DFT results

WMoB2 (I-4m2) | MACE-MPA-0 (machine-learned potential) | volume of the unit cell: 167.5 Å³ | number of atoms in the cell: 16
Nb7Au (P4/mmm) | r²SCAN | cell volume V: 143.2 Å³ | number of formula units Z: 1